{"compound": "OsSbTe", "space_group": "P21/c", "method": "PBE", "total spin moment [μB per formula unit]": 0.00}